## TaNbFe4 [F-43m]
DFT (r2SCAN) results
unscreened plasma energy of free electrons: 4.11 eV
lowest plasmon: 20.29 eV
sunlight absorbed by an opaque piece: 39 %
daylight through a 10 nm film: 15 %
mean interband ε2 from 800 to 2500 nm: 42

## hexagonal K3Sb
PBEsol on HSE06 bands+SOC results
electron mobility at 300 K (mean over directions): 270.4 cm²/(V s)
electron mobility at 300 K (in the basal plane): 256.4 cm²/(V s)
electron mobility at 300 K (along c): 298.6 cm²/(V s)